Calculated properties

At the rev-vdW-DF2 level, hexagonal Ge₂As₂Te₅ (P6₃mc) shows a magnetic moment per atom of 0.00 Bohr magnetons per atom.